Computed values

- tetragonal MgBeSi₂P₄ (#82), lithium incorporated on the magnesium sublattice (LiMg), in the growth that favours it most: r2SCAN with HSE06 band edges (remark: further charges may be stable) formation energy in the +1 charge state with the Fermi level at the valence band maximum 1.69 eV, formation energy in the 0 charge state with the Fermi level at the valence band maximum 1.20 eV, formation energy in the -1 charge state with the Fermi level at the valence band maximum 1.65 eV
- monoclinic AgPtF₅ (#15), (111̄) surface, Ag-terminated, with F beneath, from the bulk band edges: DFT-HSE06 CBM depth below vacuum 5.87 eV
- AgCuPO4 (I-4): r2SCAN+U calculated band gap 1.02 eV
- TlCuPaSe4 (P21/m): r2SCAN+rVV10 Tl-6s N(EF) per eV per Tl atom 0.001, Tl-6p N(EF) per eV per Tl atom 0.008, Cu-3d N(EF) per eV per Cu atom 0.060, Pa-6d N(EF) per eV per Pa atom 0.032, Pa-5f N(EF) per eV per Pa atom 0.41, Se-4p N(EF) per eV per Se atom 0.083
- tetragonal NdRhIn₅ (#123): DFT-r2SCAN number of electrons in occupied 5p states per In atom 1.9, centre of gravity of the occupied In 5p states with respect to the Fermi energy -3.21 eV
- cubic BeO₂ (beryllium peroxide) (#205): TPSS calculated band gap 4.32 eV
- triclinic PaTa₂B₃O₁₂ (#2): DFT-r2SCAN net spin moment 0.00 μB/atom
- tetragonal ordered Cd₀.₂₅Hg₀.₂₅Zn₀.₅S (#111): DFT-r2SCAN lowest optical-branch frequency at the BZ center (negative for an imaginary mode) 41.38 cm-1
- monoclinic Pd₆Au₃Zn (#11): DFT-r2SCAN minimum Pd–Zn interatomic distance 2.62 Å, distance between nearest palladium atoms 2.71 Å, minimum Pd–Au interatomic distance 2.77 Å
- Cu2CdGeTe3Se (Cm): r2SCAN+rVV10 minimum Cu–Se interatomic distance 2.40 Å, minimum Ge–Se interatomic distance 2.43 Å, minimum Cu–Te interatomic distance 2.55 Å, minimum Cd–Se interatomic distance 2.67 Å
- CeAm5N6 (C2/m): DFT-r2SCAN ΔEf -1.37 eV/atom
- Pd6InAs (P4/mmm): DFT-r2SCAN volume-normalised absorption cross-section of a small spherical particle in water over 400–700 nm 12 μm²/μm³, volume-normalised absorption cross-section of a small spherical particle in water over 700–1350 nm 3.1 μm²/μm³
- hexagonal Mg₃Au₃Al₂ (#193): DFT-r2SCAN atomic volume 17.8 Å³/atom
- AgCuInGaTe4 (I-4), interstitial H, in the growth that favours it most: r2SCAN+rVV10 with HSE06 band edges midgap formation energy 1.88 eV
- orthorhombic Ta₃FeN (#63): DFT-r2SCAN Vzz at the Fe nucleus -5.58 ×10²¹ V/m², electric field gradient asymmetry η at the iron nucleus 0.82, Vzz at the N nucleus 0.83 ×10²¹ V/m², electric field gradient asymmetry η at the nitrogen nucleus 0.82, N quadrupolar coupling magnitude 0.412 MHz, highest NQR transition frequency for N 0.393 MHz
- tetragonal Y₂PtAu₃Al₄ (#115): DFT-r2SCAN modulus of rigidity 39.5 GPa, tensile modulus 107 GPa, Poisson's ratio (μ) 0.35, mass density 9.29 g/cm^3, bulk modulus 117 GPa, universal anisotropy index (5G_V/GR + KV/KR − 6) 0.22
- Rb2LaScSe4 (P2/m): r2SCAN+rVV10 E(VB) − E(VB−1) 0.01 eV
- triclinic Ba₃Nb₂O₂(PO₄)₄ (#2), hydrogen interstitial (Hᵢ): r2SCAN with HSE06 band edges no-phonon line energy for hole trapping by the defect in charge state 0 3.60 eV, Franck-Condon shift dFC for capture of a hole by a center of charge 0 1.00 eV, mean energy of the phonons coupled to hole capture by a centre of charge 0 99 meV, lower limit of the Huang-Rhys parameter for hole capture at q = 0 10.1, crossing-point barrier for nonradiative multiphonon hole capture by the center in charge state 0 1.68 eV, emission peak energy for radiative hole capture in charge state 0 2.60 eV
- Ca3MoO6 (P21/c): DFT-r2SCAN phonon free energy at 50 K 62 meV/atom, phonon free energy at 100 K 61 meV/atom, phonon free energy at 200 K 51 meV/atom, phonon free energy at 298 K 34 meV/atom, phonon free energy at 600 K -55 meV/atom, phonon free energy at 1000 K -230 meV/atom
- NiH (Fm-3m): DFT-r2SCAN plasma frequency ωp 5.85 eV, Fermi velocity vF (rms) 4.70 ×10⁵ m/s, interconnect figure of merit ρλ 6.95 ×10⁻¹⁶ Ω m²
- monoclinic RbKLiBi (#11): DFT-PBEsol average electron effective mass 0.10 m_0
- tetragonal TiMnRh₂ (#123): DFT-r2SCAN Re εr at 633 nm wavelength 6.9, imaginary part of the dielectric constant at a wavelength of 633 nm 23
- rhombohedral Ba₂ZrW₂N₆ (#166): DFT-r2SCAN number of electrons in occupied 2p states per N atom 4.2, occupied N 2p band center relative to the valence band maximum -2.41 eV
- rhombohedral Ra₄CaS₅ (#166): r2SCAN+rVV10 shifted to the HSE06 gap zero-frequency electronic refractive index 2.11, electronic part of the relative permittivity (εel) 4.43, index of refraction at 589 nm 2.20, long-wavelength Δn 0.009, birefringence Δn at 589 nm 0.015, Abbe number Vd 16